Calculated properties

When NiRhPd4 (C2/m) is calculated with DFT (r2SCAN), the electric field gradient V_zz at Ni is -3.20 ×10²¹ V/m², the Ni quadrupolar asymmetry parameter η_Q is 0.52, the absolute value of eQV_zz/h at the nickel nucleus is 12.5 MHz, the max. NQR freq. (Ni) is 6.54 MHz, the electric field gradient V_zz at Rh is -1.37 ×10²¹ V/m² and the Rh quadrupolar asymmetry parameter η_Q is 0.62.
We ran DFT (r2SCAN) on zinc-blende GaAs (F-43m) (at 300 K) and found that its median mean free path Λ of thermal energy carriers is 180 nm, its median phonon group velocity (heat-carrying modes) is 2.7 km s⁻¹ and its κ-weighted median phonon relaxation time is 66 ps.
We ran DFT (PBEsol) on a neutral Re vacancy (VRe) in Rb2ReBr6 (Fm-3m) (36-atom supercell) (remark: not the ground state) and found that its total magnetization of the cell is 5 Bohr magnetons and its max. atomic spin moment m_s is 1.421 Bohr magnetons.
We ran r2SCAN+rVV10 with HSE06 band edges on La on Ca's site in SrCaSe2 (P4/nmm) (remark: further charges may be stable) and found that its ε(+/0) − E_v is 2.95 eV and its E_c − ε(+/0) is 0.04 eV.
When Y13Ru2 (P-1) is calculated with DFT (r2SCAN), the electric field gradient V_zz at Ru is -1.27 ×10²¹ V/m², the Ru quadrupolar asymmetry parameter η_Q is 0.79, the absolute value of eQV_zz/h at the ruthenium nucleus is 14.1 MHz and the max. NQR freq. (Ru) is 3.86 MHz.
When Ti6SeO5 (P-62m) (-2% biaxial strain in the (10-10) plane) is calculated with CHGNet 0.3.0 (machine-learned potential), the E_strain is 4.899 meV atom⁻¹ and the mean biaxial stress (tension positive) is -4.096 GPa.
When Ca3Cd2 (P-3m1) is calculated with r2SCAN+SOC, the calculated E_g is 0.00 eV.
When SrCu2Au3 (P6/mmm) is calculated with DFT (r2SCAN), the lightness (L*) is 80, the colour parameter a* is 5, the CIELAB b* is 6 and the chroma (C*_ab) is 8.
When LaNiO3 (R-3c) is calculated with r2SCAN+U, the formation energy per atom is -2.48 eV atom⁻¹.
When the (110) surface of Cs2NaTiF6 (Fm-3m) (12.3 Å film) is calculated with hybrid DFT (HSE06), the total magnetic moment per atom is 0.10 μ_B/atom.
We ran PBEsol + SOC on Hf3C2N (Immm) and found that its SC gap is 0.022 meV, its London penetration length is 40 nm, its coherence length ξ is 6300 nm, its phonon-enhanced Sommerfeld coefficient is 3.6 mJ/(K² mol of formula units), its D(E_F) including both spins is 0.19 per eV per atom and its plasma frequency ω_p is 5.7 eV.
We ran PBEsol+DMFT on MnFe3Co3Pt (Pmm2) ((010) biaxial strain, ε = +1.6%) and found that its maximum PM-phase persistent d-shell moment is 3.368 Bohr magnetons and its maximum instantaneous local moment of a d shell is 3.578 Bohr magnetons.